ordered TaWS3.5Te0.5 (P3m1) by PBEsol => density of states within about 0.4 eV of the Fermi energy 0.357 states/eV per atom
La6BiPSe4 (C2/m) by HSE06 => density of states within about 0.4 eV of the Fermi energy 0.376 states/eV per atom
tantalum iridium silicide (TaIrSi) (Pnma, No. 62), Bi atom occupying an Ir lattice site, sublattice concentration 1/8 by HSEsol => density of states within about 0.4 eV of the Fermi energy 0.280 states/eV per atom
Hf3Zr2Se6Te4 (P3m1), neutral Se vacancy (site 1 of 6), 45-atom cell by HSE06+D3(BJ) => density of states within about 0.4 eV of the Fermi energy 0.258 states/eV per atom
Ge11Sn (Cm) by PBEsol => density of states within about 0.4 eV of the Fermi energy 0.058 states/eV per atom
BaSrAg2AsSb (Imm2) by optPBE-vdW => density of states within about 0.4 eV of the Fermi energy 0.104 states/eV per atom
Al5NbTi6 (P2/m), under 16 GPa pressure by WC => density of states within about 0.4 eV of the Fermi energy 0.750 states/eV per atom
MoSiZr (Pnma), (100) plane strained biaxially by -1% by PBEsol => density of states within about 0.4 eV of the Fermi energy 0.467 states/eV per atom, strain-induced change in total energy 3.563 meV per atom, average of the two in-plane principal stresses (tension taken as positive) -3.394 GPa